Simulation summary

Task: estimate the DFT-r2SCAN result for AlFeNb [Amm2].
Answer: net magnetic moment 0.3 μB per atom

Task: estimate the DFT-r2SCAN result for FeIn5Zr [P4/mmm].
Answer: net magnetic moment 0.0 μB per atom

Q: What does DFT-HSE06 give for Hf2AlSiGe [Imm2]?
A: The lowest optical phonon at the zone centre (negative if imaginary) is 71.26 cm⁻¹.

Task: estimate the DFT-r2SCAN result for ordered AlAs0.5P0.5 [I-42d].
Answer: elastic constant (C11) 127 GPa, elastic constant (C12) 61.0 GPa, elastic constant (C13) 61.2 GPa, elastic constant (C33) 127 GPa, elastic constant (C44) 62.4 GPa and elastic constant (C66) 62.3 GPa

Q: What does HSE06+D3(BJ) give for C10H4Bi2S2 [P21/c] (remark: doubtful: the cell isn't fully relaxed)?
A: The theoretical smallest direct gap is 0.753 eV.

Task: estimate the GW (G0W0 from r2SCAN) result for LiO6SbSr3 [R-3c].
Answer: theoretical band gap 5.9 eV

Task: estimate the r2SCAN+rVV10 shifted to the HSE06 gap result for C9H15NO4 [P-1].
Answer: refractive index at 589 nm (at 34° from a) 1.54, refractive index at 589 nm (at 30° from b) 1.66 and refractive index at 589 nm (at 39° from c) 1.79

Task: estimate the r2SCAN+rVV10 result for amorphous Ti15.2Ta7.9Nb2.2Te6.3O68.4 (remark: a learned potential made the glass).
Answer: Cahill-Pohl minimum thermal conductivity at 300 K 0.84 W/(m K), Cahill-Pohl minimum thermal conductivity at high temperature 0.91 W/(m K), longitudinal speed of sound 4.37 km/s and transverse speed of sound 2.37 km/s

Task: estimate the DFT-HSE06 result for Br8H2NaOs [C2/m].
Answer: theoretical least direct gap 1.50 eV

Task: estimate the DFT-r2SCAN result for In2Na2O6Rh [C2/m].
Answer: volume 13 Å³ per atom

Q: What does r2SCAN+U give for FeAsO4 [Imma]?
A: The bulk modulus is 95 GPa.

Task: estimate the DFT-r2SCAN result for CuNi2Se4 [Cmmm].
Answer: shear modulus 32.0 GPa, Young's modulus 85.2 GPa, Poisson ratio 0.33, density 6.48 g/cm³, hydrostatic bulk modulus 84.4 GPa and universal anisotropy index 0.10

Task: estimate the DFT-r2SCAN result for Cr2Li3PaSe6 [C2/m].
Answer: field gradient Vzz (Cr) -0.27 ×10²¹ V/m², field gradient's asymmetry (Cr) 0.42, quadrupole coupling size (Cr) 0.993 MHz and highest NQR line (Cr) 0.511 MHz

Task: estimate the r2SCAN+U result for PuVO5 [C2/c].
Answer: other spins edge below the valence band top 0.73 eV and other spins edge above the conduction band bottom 0.83 eV

Task: estimate the DFT-r2SCAN result for LaMg4Zn [P-62m].
Answer: volume 24 Å³ per atom

Task: estimate the DFT-r2SCAN result for MgPt9Zr2 [P4/mmm].
Answer: interband ε2 (3 eV) 23 and interband ε2 (5 eV) 8.7

Task: estimate the DFT-r2SCAN result for Mg2GeO4 [Fd-3m].
Answer: static dielectric constant 8

Task: estimate the DFT-r2SCAN result for F6PbRb2Sr [Fm-3m].
Answer: field gradient Vzz (Rb) 0.00 ×10²¹ V/m², field gradient Vzz (Sr) 0.00 ×10²¹ V/m², field gradient Vzz (Pb) 0.00 ×10²¹ V/m², field gradient Vzz (F) 0.84 ×10²¹ V/m² and field gradient's asymmetry (F) 0.00

Task: estimate the DFT-HSE06 result for a tellurium-for-silicon substitution in amorphous Si2N2O (remark: this method failed its lab check in oxides; a learned potential made the glass).
Answer: standard deviation over sites of the transition level above valence band (0/-1) 0.91 eV

Task: estimate the r2SCAN+rVV10 shifted to the HSE06 gap result for BaLiTe3Y [Cmcm].
Answer: refractive index at long wavelengths 2.63, electronic permittivity 6.90, refractive index at 589 nm 2.96, birefringence at long wavelengths 0.079, birefringence at 589 nm 0.225 and onset of direct absorption at 1 per μm 2.21 eV

Task: estimate the PET-MAD-S 1.6 (machine-learned potential) result for Fr3IO [P63/mmc].
Answer: volume 44 Å³ per atom

Q: What does r2SCAN+rVV10 give for PtGeS4 [C2/m] (at 600 K)?
A: The median free path (heat carriers) is 42 nm, the median speed (heat carriers) is 3.2 km/s and the median lifetime (heat carriers) is 11 ps.

Q: What does DFT-PBEsol give for the (1 0 0) surface of CHf5N4 [C2/m] (13.9 Å thick film)?
A: The work function is 4.0 eV.

Q: What does DFT-r2SCAN give for C3Ga3Hf4Ta2 [C2/c]?
A: The resistivity times mean free path along worst axis is 31.7 ×10⁻¹⁶ Ω m².